Sn(100)/spinel-structured ZnGa$_{2}$O$_{4}$(001) was studied in r²SCAN+rVV10 with HSE06 band edges, where its electron injection barrier equals 0.37 eV. a NiGa/InGaAs$_{2}$(001) Schottky contact was studied in r²SCAN with HSE06 band edges (remark: this method failed a lab check: a barrier's change between two contacts on one III–V crystal; this method failed a lab check: a barrier's change between two nitrides or other such compounds on Si or Ge), where its electron injection barrier equals 0.08 eV and its hole injection barrier equals 0.44 eV. Within r²SCAN+rVV10 with HSE06 band edges, monolayer phosphorene in contact with Re(10$\bar{1}$0) (remark: the sheet didn't stay whole; this method failed a lab check: a barrier's change between two contacts, against spectra) is found to have an electron injection barrier of 0.700 eV and a hole injection barrier of 0.817 eV. P6$_{3}$/mcm Sc$_{5}$Si$_{3}$(0001) on a P6$_{3}$/mmc InSe(0001) substrate was studied in r²SCAN+rVV10 with HSE06 band edges (remark: this method failed a lab check: a barrier's change between two metals on one substrate), where its electron injection barrier equals 0.61 eV and its hole injection barrier equals 0.51 eV. monolayer WS$_{2}$ in contact with AuIn$_{2}$(111) was studied in r²SCAN+rVV10 with HSE06 band edges (remark: this method failed a lab check: a barrier's change between two contacts, against spectra), where its electron injection barrier equals 0.548 eV and its hole injection barrier equals 1.519 eV. Within r²SCAN with hybrid band edges, the ZrO$_{2}$/GaN interface (remark: a learned potential made the glass; this method failed a lab check: barrier for electrons) is found to have a ΔE$_{c}$ (ZrO$_{2}$ relative to GaN) of 1.15 eV. As measured, the interface of GaN with ZrO2 has a conduction band offset of 1.2 eV (ZrO2's edge is the higher, film, ZrO2 by atomic layer deposition, XPS). Within r²SCAN+rVV10 with HSE06 band edges, Fddd TiSi2(010) on P42/nmc HfO2(001) (remark: this method failed a lab check: a barrier's change between two metals on one substrate) is found to have an electron injection barrier of 1.68 eV and a hole injection barrier of 4.62 eV. Fm$\bar{3}$m Pd(100) on a C2/m Al$_{2}$O$_{3}$(100) substrate, lattice match 2 was studied in r²SCAN+rVV10 with HSE06 band edges (remark: this method failed a lab check: a barrier's change between two metals on one substrate), where its electron injection barrier equals 3.01 eV and its hole injection barrier equals 3.63 eV.